Simulation summary

Formula  Space group  Case  Theory  Remark  Result
CdGe0.5Si0.5P2  I-42d  random alloy  r2SCAN  -  E_mix 1.2 meV per atom; interaction parameter of mixing Ω_mix 0.019 eV per shared site; crystal density 4.27 g/cm^3; relative volume deviation from Vegard's law 0.0 %
SnV3Br8  R-3m, rhombohedral  -  r2SCAN+U+rVV10 shifted to the HSE06 gap  -  ordinary refractive index at 589 nm 2.18; n (E ∥ c, λ = 589 nm) 2.07
RbMo3S3  P63/m  K substituting for Rb, 1 in 4  AM05  doubtful: it includes the strain energy of another functional's geometry  substitutional energy 0.09 eV
Au2Co2TeO6  C2/m, monoclinic  -  PBEsol  -  magnetic moment per atom 0.53 μB/atom
CsBa2UO5  Immm, orthorhombic  -  r2SCAN+U  -  nearest-neighbour U–O distance 2.15 Å; nearest-neighbour Ba–O distance 2.61 Å; nearest-neighbour Cs–O distance 3.36 Å
Mn5Co  Cmmm, orthorhombic  -  r2SCAN  -  ρ × λ (worst axis) 23.9 ×10⁻¹⁶ Ω m²
NpRh2Ge2  I4/mmm, tetragonal  -  r2SCAN  -  volume per atom 17.9 Å³/atom
MoTe4Br  P-1, triclinic  -  r2SCAN+rVV10  -  hole effective mass at 17° from the normal to the ac plane 0.71 mₑ; mh* at 10° from [101] 1.2 mₑ; mh* at 24° from [10−1] 1.7 mₑ
KCdAu3(CN)6  P312, trigonal  -  HSE06  -  calculated bandgap 2.97 eV
KGdS2  R-3m, rhombohedral  -  r2SCAN+rVV10 and HSE06  -  frequency of the most intense IR-active phonon 182 cm^-1; maximum IR mode intensity 1127 km/mol; IR intensity summed over all modes 1423 km/mol; maximum polar-mode LO frequency ωLO 302 cm^-1
amorphous (HfO2)0.585(WO3)0.39(La2O3)0.026  -  -  r2SCAN+rVV10  a learned potential made the glass  300 K min. thermal conductivity (Cahill-Pohl) 0.70 W/m-K; κ_min (Cahill-Pohl, high-T limit) 0.75 W/m-K; longitudinal sound speed cL 3.81 km s⁻¹; transverse sound velocity 2.05 km s⁻¹
C22H12Cl2  P21/c, monoclinic  -  r2SCAN+rVV10 shifted to the HSE06 gap  -  RI at 589 nm (vibration direction 33° from a) 1.44; n (λ = 589 nm, E at 41° to c) 2.48; RI at 589 nm (along b) 2.61